Ti2CoNiPt2Zn2 in P-4m2 / DFT-r2SCAN / sizes of spin moments (with spin-orbit coupling, Co): 1.63 μB / sizes of spin moments (with spin-orbit coupling, Ni): 0.00 μB / net spin moment (with spin-orbit coupling): 0.00 μB per formula unit
Sc3As2S, (010) thin film, thickness ≈ 8 Å, Ga substituted for the outermost Sc / DFT-HSE06 / calculated band gap: 0.00 eV
monoclinic Ag2CuAlO4 in P2/m / r²SCAN+U / nearest neighbours (Al–O): 1.90 Å / nearest neighbours (Cu–O): 1.99 Å / nearest neighbours (Ag–O): 2.08 Å
triclinic PbCdS2 in P1 / DFT-r2SCAN / calculated widest gap near the Fermi level: 1.244 eV / calculated gap between filled and empty levels: 1.244 eV
Rh8Sn in I4/mmm / DFT-r2SCAN / resistivity times mean free path along worst axis: 8.74 ×10⁻¹⁶ Ω m² / spin polarisation of current: 34 %
trigonal HfTi3C2S2 in P3m1 / DFT-r2SCAN / permittivity at 633 nm (ε1): 0.26 / permittivity at 633 nm (ε2): 13
BaLaNi2 in Amm2 / DFT-r2SCAN / permittivity at 633 nm (ε1): -0.13 / permittivity at 633 nm (ε2): 17
BiCd2O2(AsO4) in Cmc21 / DFT-r2SCAN / electron Frohlich coupling: 3.35 / electron polaron binding: 153 meV / electron polaron mass: 2.2 m_e / hole Frohlich coupling: 6.49 / mean longitudinal polar phonon: 44 meV
hexagonal Hf3N in P6322 / DFT-r2SCAN / lowest optical phonon at the zone centre (negative if imaginary): 87.50 cm⁻¹
HfW2 (111) (Fd-3m)/MnPS3 (001) (C2/m) interface / r²SCAN+rVV10 / shortest distance across: 2.33 Å / interface dipole: -1.63 eV
amorphous Ge27Te31S22Se20 / r²SCAN with HSE06's shift (remark: a learned potential made the glass) / refractive index at 1550 nm: 2.862
AgMn2GeTe4 in I-42m / r²SCAN+rVV10 / elastic constant (C11): 53.2 GPa / elastic constant (C12): 37.2 GPa / elastic constant (C13): 37.0 GPa / elastic constant (C33): 49.4 GPa / elastic constant (C44): 13.3 GPa / elastic constant (C66): 13.7 GPa